DFT results

Task: estimate the DFT (r2SCAN) result for AlZn2 in No. 123.
Answer: volume of the conventional unit cell (12 atoms) 178.7 Å³

Task: estimate the PET-OMAD-S (machine-learned potential) result for Sc2Hf6AsP3 in Amm2.
Answer: volume of the conventional unit cell 432.0 Å³ and number of atoms in the cell 24

Task: estimate the DFT-PBEsol result for ZnGa2In in No. 166.
Answer: volume of the conventional unit cell (hexagonal axes) 230.7 Å³ and number of formula units Z 3

Task: estimate the DFT (r2SCAN) result for CaBaSiO4 in No. 82.
Answer: volume of the conventional unit cell 234.9 Å³, number of atoms in the cell 14 and volume per atom 16.78 Å³

Task: estimate the DFT (r2SCAN) result for Ru2VTi in No. 225.
Answer: volume of the conventional unit cell 222.1 Å³ and number of formula units Z 4

Task: estimate the DFT (r2SCAN) result for AlRhCa in No. 57.
Answer: volume of the conventional unit cell (12 atoms) 242.4 Å³ and volume per atom 20.20 Å³

Q: What does DFT (r2SCAN) give for PdThGe in No. 186?
A: The volume of the conventional unit cell is 130.4 Å³ and the number of formula units Z is 2.

Q: What does DFT (LDA) give for Zn2SeTe in No. 115?
A: The volume of the conventional unit cell is 96.18 Å³ and the number of formula units Z is 1.

Task: estimate the r²SCAN+rVV10 result for Bi2PtPd in No. 164.
Answer: volume of the conventional unit cell 89.92 Å³, number of formula units Z 1 and volume per atom 22.48 Å³

Q: What does DFT (r2SCAN) give for Mg2SrBr6 in P-62m?
A: The volume of the conventional unit cell (Z = 1) is 246.8 Å³.

Task: estimate the DFT (r2SCAN) result for AlGaCu2Se4 in No. 82.
Answer: volume of the conventional unit cell 347.5 Å³ and number of formula units Z 2

Q: What does DFT (r2SCAN) give for Ba3H2As4O14 in C2/c?
A: The volume of the conventional unit cell is 1389 Å³ and the number of atoms in the cell is 92.

Q: What does DFT (r2SCAN) give for Hf3ScN5 in No. 63?
A: The volume of the conventional unit cell (36 atoms) is 424.8 Å³.

Task: estimate the r²SCAN+rVV10 result for ScAgSe2 in No. 164.
Answer: volume of the conventional unit cell (4 atoms) 85.72 Å³

Task: estimate the MACE-MPA-0 (machine-learned potential) result for MgZn5GeO8 in Immm.
Answer: volume of the conventional unit cell 320.7 Å³, number of formula units Z 2 and volume per atom 10.69 Å³

Q: What does DFT-PBEsol give for AgAuMgBa in No. 160?
A: The volume of the conventional unit cell (hexagonal axes) is 319.8 Å³ and the number of atoms in the cell is 12.